First-principles data

- Cr1 Ir2 V1 (space group P4/mmm, No. 123), (111) slab: r²SCAN (remark: on (111), O next to Cr and V, H to Cr, Ir and V) energy of H2O's fragments side by side in r2SCAN -1.91 eV